DFT results

At the rVV10 level, TlCrO$_{2}$Cl$_{2}$ (Pmm2) (remark: another spin order may be lower) shows a net magnetic moment of 3.0 μB per formula unit.